Calculations on tetragonal LaC2 (I4/mmm) with PBEsol yield a cell volume of 98.88 Å³, a number of formula units Z of 2 and a volume per atom of 16.48 Å³. With SevenNet-0+D3(BJ) (machine-learned potential), we obtain for zinc orthovanadate (#64) a unit cell volume of 594.1 Å³ and a number of formula units Z of 4. With r2SCAN+SOC, we obtain for BaCuSi (#187) a unit cell volume of 75.33 Å³ and a number of formula units Z of 1. Calculations on BeZnGe2As4 (#121) with PET-OMat-S (machine-learned potential) yield a unit cell volume (Z = 2) of 349.2 Å³. With WC, we obtain for cubic antiperovskite Na3TeH a conventional cell volume of 105.3 Å³ and a number of atoms in the cell of 5. Calculations on titanium dioxide-II (#60) with vdW-DF yield a unit cell volume of 129.7 Å³ and a number of atoms in the cell of 12. Calculations on MnBr2Cl (#40) with LDA yield a cell volume of 347.4 Å³ and a number of formula units Z of 4. Calculations on LiHf4Se8 (R-3m) with r2SCAN+rVV10 yield a cell volume V (hexagonal axes, 39 atoms) of 930.5 Å³ and a volume per atom of 23.86 Å³. With r2SCAN, we obtain for Ta4SbSe (#51) a volume of the conventional unit cell of 249.5 Å³, a number of atoms in the cell of 12 and a volume per atom of 20.79 Å³. With r2SCAN+rVV10, we obtain for Sr3Ni (#182) a cell volume V (Z = 2) of 322.9 Å³ and a volume per atom of 40.36 Å³. Calculations on GaAlTe2Se (#9) with r2SCANh+SOC yield a unit-cell volume of 606.8 Å³ and a number of formula units Z of 4. Calculations on Li3PSe4 (P-43m) with SCAN+rVV10 yield a unit cell volume of 238.1 Å³ and a number of atoms in the cell of 8. With r2SCAN, we obtain for CsInB2N2 (#194) a unit cell volume (Z = 4) of 594.5 Å³ and a volume per atom of 24.77 Å³. With r2SCAN+rVV10, we obtain for Hf3Pt2Ni (#11) a volume of the unit cell of 211.6 Å³ and a number of formula units Z of 2. With HSE06, we obtain for NiIr2 (#62) a unit-cell volume (12 atoms) of 159.2 Å³. Calculations on calcium fluoride (#225) with PBEsol yield a unit cell volume of 159.3 Å³ and a number of atoms in the cell of 12.